Simulation summary

## WFe2Ni (space group P4/mmm)
r2SCAN results
E_form: 0.19 eV atom⁻¹

## Sc3In2GaN6 (space group P3m1)
r2SCAN+D3(BJ) results
E_form: -1.10 eV atom⁻¹

## Tb2GeTaN5 (space group Cmc21)
r2SCAN results
E_form: -1.32 eV atom⁻¹

## MgLaAgPb₂ (space group I-4m2)
PBEsol results
E_form: -0.30 eV atom⁻¹

## SnWF6 (space group C2/c)
r2SCAN+U results
E_form: -2.59 eV atom⁻¹

## Ba₂CaAlSi₂ (space group Ibam)
r2SCAN results
E_form: -0.43 eV atom⁻¹

## PdIrGe₂ (space group Pmc2₁)
SevenNet-l3i5 (machine-learned potential) results
E_form: -0.40 eV atom⁻¹

## Cs₄PuF₇ (space group C2/m)
r2SCAN+U results
E_form: -3.27 eV atom⁻¹

## Cu₃FeS₄ (space group P-43m)
r2SCAN results
E_form: -0.37 eV atom⁻¹

## ScPt₅Ga (space group P4/mmm)
r2SCAN results
E_form: -0.85 eV atom⁻¹

## Pt₀.₅Ge₀.₅O₂ (space group P4₂/mnm), random solid solution
r2SCAN results
remark: The cell didn't keep the structure that is given, since the atoms of one kind of site moved 0.14 Å together, so its values are those of a distorted form
E_form: -1.20 eV atom⁻¹

## LaScO₃ (space group R-3c)
r2SCAN results
E_form: -3.81 eV atom⁻¹